Calculated properties

trigonal HfZrFe4 (space group P-3m1, no. 164), at the lattice parameters of HfTiFe4 by PBEsol+DMFT → Sommerfeld parameter γ 58.302 mJ/(mol K²)